We ran SevenNet-l3i5 (machine-learned potential) on TaAs (P63mc, no. 186) and found that its unit-cell volume (Z = 2) is 82.70 Å³.
We ran DFT (r2SCAN) on Co4ZnGa11 (P2/m, no. 10) and found that its unit-cell volume is 243.7 Å³ and its number of atoms in the cell is 16.
We ran DFT (PBE) on ordered Si1.5Ge0.5N2O (P1, no. 1) and found that its unit-cell volume (10 atoms) is 126.5 Å³.
When Zr6Al2GaN3 (C2/m, no. 12) is calculated with DFT (PBEsol), the unit-cell volume is 383.3 Å³, the number of atoms in the cell is 24 and the volume per atom is 15.97 Å³.
When Zn2Cd4SeTe5 (Pmm2, no. 25) is calculated with DFT (PBEsol), the unit-cell volume is 372.3 Å³ and the number of atoms in the cell is 12.
When Hg3GeF6 (C2/m, no. 12) is calculated with rev-vdW-DF2, the unit-cell volume (20 atoms) is 369.0 Å³.
We ran PET-OMAD-S+D3(BJ) (machine-learned potential) on ordered AgBr0.5Cl0.5 (P4/mmm, no. 123) and found that its unit-cell volume is 82.61 Å³ and its number of atoms in the cell is 4.
When Sn2MoS2Se4 (P3m1, no. 156) is calculated with r2SCAN+rVV10, the unit-cell volume is 211.5 Å³, the number of formula units Z is 1 and the volume per atom is 23.49 Å³.
When La2Ru2Zn (Immm) is calculated with DFT (r2SCAN), the unit-cell volume (10 atoms) is 213.7 Å³.
We ran r2SCAN+D3(BJ) on MoReS4 (C2/m, no. 12) and found that its unit-cell volume is 425.1 Å³ and its number of formula units Z is 4.
We ran DFT (r2SCAN) on LiCl (P63/mmc, no. 194) and found that its unit-cell volume is 69.89 Å³ and its number of formula units Z is 2.
We ran DFT (r2SCAN) on Na6(AsF6)F6 (P-1, no. 2) and found that its unit-cell volume is 253.8 Å³ and its number of formula units Z is 1.